First-principles data

formula	symmetry	case	functional	result
orthorhombic Mg2NiRhGe2	#72	-	DFT-r2SCAN	mean Bader charge on magnesium atoms 1.59 e; mean Bader charge on nickel atoms -0.40 e; mean Bader charge on rhodium atoms -0.98 e; mean Bader charge on germanium atoms -0.90 e
monoclinic La7RuPt4	#8	-	DFT-r2SCAN	worst-axis ρ_0λ 31.7 ×10⁻¹⁶ Ω m²
orthorhombic LaYAs2Te2	#26	superlattice with 1/1 periodicity	PET-MAD-S 1.6 (machine-learned potential)	cell volume per atom 27.6 A^3/atom
tetragonal Mg2SeS	#115	for T = 300 K	DFT-r2SCAN	grain-interior phonon thermal conductivity parallel to a at 100 nm grain size 12 W m⁻¹ K⁻¹; κ_L along b in a single 100 nm grain 12 W m⁻¹ K⁻¹; grain-interior phonon thermal conductivity parallel to c at 100 nm grain size 7.8 W m⁻¹ K⁻¹
Ba3Mg2Cu2Sb4	P-3m1	at 300 K	r2SCAN+rVV10	grain-interior phonon thermal conductivity parallel to a at 100 nm grain size 2.6 W m⁻¹ K⁻¹; κ_L along b in a single 100 nm grain 2.6 W m⁻¹ K⁻¹; grain-interior phonon thermal conductivity parallel to c at 100 nm grain size 1.9 W m⁻¹ K⁻¹
tetragonal YCoNiGe2	#119	-	DFT-r2SCAN	single-crystal elastic constant C11 224 GPa; single-crystal elastic constant C12 59.5 GPa; single-crystal elastic constant C13 89.2 GPa; single-crystal elastic constant C33 212 GPa; single-crystal elastic constant C44 77.6 GPa; single-crystal elastic constant C66 67.9 GPa
rhombohedral MgZnO2	#166	Al-for-Mg substitution	r2SCAN with HSE06 band edges	donor level (1+/0) below E_c 0.02 eV
trigonal Hf3IrZn2	#164	-	DFT-r2SCAN	spectral reflectance R(λ) at 450 nm 49 %; spectral reflectance R(λ) at 550 nm 54 %; spectral reflectance R(λ) at 633 nm 55 %; spectral reflectance R(λ) at 650 nm 56 %
hexagonal Nb3VTe8	#187	-	r2SCAN+rVV10	D_calc 6.91 g cm⁻³
loellingite FeAs2(010) covered by t-HfO2(100), coincidence cell 2	-	-	r2SCAN+rVV10	ideal work of separation 0.443 J m-2; shortest nearest-neighbour distance across the interface 1.83 Å; interfacial dipole energy -1.84 eV
rhombohedral scandium carbodiimide (Sc2(CN2)3)	#167	for T = 300 K	DFT-r2SCAN	median group speed of heat-conducting phonon modes 3.2 km/s
orthorhombic CsNa2YBi2	#59	-	DFT-r2SCAN	calculated band gap E_g 1.41 eV
LiOsCl6	C2/m	-	r2SCAN+rVV10	effective electron mass m*_e (∥ [101]) 1.5 mₑ; effective electron mass m*_e (∥ [10−1]) 12 mₑ; conduction-band effective mass along b 13 mₑ
Pd8Si2P	C2/m	-	DFT-r2SCAN	spectral reflectance R(λ) at 450 nm 49 %; spectral reflectance R(λ) at 550 nm 54 %; spectral reflectance R(λ) at 633 nm 53 %; spectral reflectance R(λ) at 650 nm 53 %
monoclinic Zr4Rh3Pt	#6	-	DFT-r2SCAN	intraband plasma frequency 3.10 eV; square root of the mean-square Fermi velocity 2.95 ×10⁵ m/s; bulk resistivity × electron mean free path 16.5 ×10⁻¹⁶ Ω m²; smallest intraband plasma frequency 2.87 eV; plasma frequency along the direction where it is highest 3.30 eV; resistivity × MFP along the best axis 15.1 ×10⁻¹⁶ Ω m²
monoclinic La6P5S	#12	-	r2SCAN+rVV10	intraband plasma frequency 2.88 eV; square root of the mean-square Fermi velocity 6.51 ×10⁵ m/s; bulk resistivity × electron mean free path 39.2 ×10⁻¹⁶ Ω m²; smallest intraband plasma frequency 2.81 eV; plasma frequency along the direction where it is highest 2.97 eV; resistivity × MFP along the best axis 36.4 ×10⁻¹⁶ Ω m²
tetragonal Ti5Pd3	#123	-	DFT-r2SCAN	G 56.0 GPa; modulus of elasticity in tension 150 GPa; Poisson's ratio (μ) 0.34; D_calc 7.30 g cm⁻³; bulk modulus B 151 GPa; universal anisotropy 1.2
hexagonal Sc6CrGa2	#189	-	DFT-r2SCAN	D(E_F) 0.62 per eV per atom
hexagonal BaZnBe2O4	#190	carriers: electrons	HSE06 with spin-orbit coupling where it matters, over all directions	CBM effective mass 0.57 mₑ
rhombohedral NaBiSTe	#160	-	DFT-PBEsol	bulk modulus 35 GPa
rhombohedral Cs2B12Br12	#148	-	r2SCAN+rVV10	E above hull 13 meV/atom; cohesive energy E_c 4.41 eV/atom; D_calc 3.63 g cm⁻³
Li3TaSe2Te2	Cmm2	-	GAM	lowest q = 0 optical phonon frequency ν_opt (minus sign if imaginary) 33.27 cm⁻¹
monoclinic TlCdVCl6	#15	-	r2SCAN+U+rVV10	magnetic moment per atom 0.00 μB/atom
hawleyite (cadmium sulphide)	-	Pd-for-Cd substitution, 1 of 16 replaced	PET-OMat-S+D3(BJ) (machine-learned potential)	ΔE_sub 2.37 eV